Simulation summary

| crystal | symmetry | system | theory | remark | result |
|---|---|---|---|---|---|
| rhombohedral NpCe3Sr4N8 | R-3m | - | r2SCAN | - | E_VBM − E_VBM(opposite spin) 0.97 eV; E_CBM(opposite spin) − E_CBM 0.06 eV |
| β2-UNa2F6 | - | - | r2SCAN+U | - | electric field gradient V_zz at Na 0.91 ×10²¹ V/m²; asymmetry parameter of the electric field gradient at Na 0.10; magnitude of e²qQ/h at the Na site 2.30 MHz; highest pure quadrupole resonance frequency of sodium 1.15 MHz |
| monoclinic ZrYBa2O6 | C2/m | +2.4% biaxial strain in the (001) plane, other dimensions held | PBEsol | without LO-TO splitting | top zone-centre optical mode 675 cm-1 |
| B2 RuSc | - | - | PET-OMAD-S (machine-learned potential) | - | bulk modulus B_0 141 GPa |
| CaScAl | P63/mmc | - | r2SCAN | - | volume per atom 25.0 A^3/atom |
| orthorhombic MnCrSb2O8 | Cmmm | +1.5% shear strain between [010] and [100] | PBEsol | - | near-Fermi-level density of states (DOS, window half-width ≈ 0.4 eV) 0.248 states/eV per atom; near-E_F spin polarization 58.67 %; largest atomic spin magnetic moment 3.046 μB; strain energy 0.306 meV atom⁻¹; σ_shear 0.600 GPa |
| tetragonal Zr5Si3 | I4/mcm | - | r2SCAN | - | bulk modulus B_0 133 GPa |
| KSbF6 | Fm-3m | (001) surface, 9.0 Å film | HSE06@PBE | - | calculated E_g^dir 7.888 eV |
| orthorhombic TiHfC | Pmmn | - | r2SCAN | - | optical absorption per unit volume of a small spherical particle in water between 400 and 700 nm 16 μm²/μm³; optical absorption per unit volume of a small spherical particle in water between 700 and 1350 nm 6.5 μm²/μm³ |
| tetragonal NiPtFe2 | I4/mmm | - | r2SCAN | - | a-axis lattice constant 3.689 Å; c lattice constant 7.400 Å; theoretical density 12.05 g/cm^3; average nearest-neighbor distance ⟨d_NN⟩ 2.608 Å; minimum distance between any two atoms 2.608 Å |
| monoclinic NiP2O6 | C2/c | - | r2SCAN+U | - | root mean square displacement (RMSD) of O along the crystallographic a axis at 298 K 0.082 Å; root-mean-square displacement of oxygen atoms along b at 298 K 0.096 Å; square root of the c-axis mean-square displacement (MSD) of O at 298 K 0.085 Å |
| tetragonal ZrH2(101)/layered LiNbO2(0001) interface | - | - | r2SCAN+rVV10 | - | shortest interfacial contact distance 1.92 Å; interface dipole 2.25 eV |